Zr5CN4 (Immm) by r2SCAN+D3(BJ)-ATM → unit cell volume 243.6 Å³, number of atoms in the cell 20
Sr₅O₄ (I4/m, tetragonal) by DFT-r2SCAN → unit cell volume 362.9 Å³, number of atoms in the cell 18
Ni₂CoRu (Imm2, orthorhombic) by DFT-PBEsol → unit cell volume (8 atoms) 90.05 Å³
Li2Mg2MnFe(PO4)4 (P1) by r2SCAN+U → unit cell volume 279.5 Å³, number of formula units Z 1
Al₂GaInSb₄ (Pmm2, orthorhombic) by DFT-PBEsol → unit cell volume 242.7 Å³, number of formula units Z 1
MnC2N2S2 (P-1) by rVV10 → unit cell volume 123.1 Å³, number of formula units Z 1, volume per atom 17.59 Å³
spinel In₂CdSe₄ by DFT-r2SCAN → unit cell volume 1500 Å³, number of atoms in the cell 56
Fe2P-type Co₂P by DFT-PBE → unit cell volume 96.45 Å³, number of formula units Z 3, volume per atom 10.72 Å³
Cu₄Sc₃Si₄ (Immm, orthorhombic) by DFT-r2SCAN → unit cell volume 328.0 Å³, number of atoms in the cell 22
SrH₄N₂ (I4₁/amd, tetragonal) by DFT-PBEsol → unit cell volume (28 atoms) 321.1 Å³
SnAu₂MgSSe₃ (Cm, monoclinic) by BEEF-vdW → unit cell volume 443.5 Å³, number of formula units Z 2, volume per atom 27.72 Å³
α-SnO by rVV10 → unit cell volume 74.86 Å³, number of formula units Z 2
Ge₄S₃Te (R3̄m, rhombohedral) by DFT (LDA) → unit cell volume (hexagonal axes) 483.8 Å³, number of formula units Z 3, volume per atom 20.16 Å³
Li₃NaN₄ (Pm, monoclinic) by DFT-r2SCAN → unit cell volume 78.72 Å³, number of formula units Z 1
Ga₃Fe₄Si (Im3̄m, cubic) by MACE-MPA-0 (machine-learned potential) → unit cell volume 188.1 Å³, number of atoms in the cell 16
Zr₄C₂O (C2/m, monoclinic) by r2SCAN+rVV10 → unit cell volume 202.0 Å³, number of atoms in the cell 14
Na2Te (Fm-3m) by BLYP → unit cell volume (12 atoms) 407.6 Å³
Sn₂O₃ (P2₁/c, monoclinic) by DFT-PBEsol → unit cell volume 278.2 Å³, number of atoms in the cell 20
ScP₂S₄I (P4/mmm, tetragonal) by PET-MAD-S 1.6 (machine-learned potential) → unit cell volume 196.3 Å³, number of atoms in the cell 8
W2TiVO8 (Cmmm) by DFT-r2SCAN (remark: not the ground state) → unit cell volume (24 atoms) 257.0 Å³
K₃AsSe₄ (Pnma, orthorhombic) by DFT-r2SCAN → unit cell volume (Z = 4) 1032 Å³, volume per atom 32.26 Å³
Co₇Mn (Fm3̄m, cubic) by SevenNet-l3i5 (machine-learned potential) → unit cell volume (Z = 4) 332.2 Å³
Ca3Ag2Sn (Cmcm) by DFT-r2SCAN → unit cell volume (Z = 4) 668.6 Å³, volume per atom 27.86 Å³
Sn₄PtCs₄ (P4₂/n, tetragonal) by r2SCAN+rVV10 → unit cell volume 745.6 Å³, number of atoms in the cell 18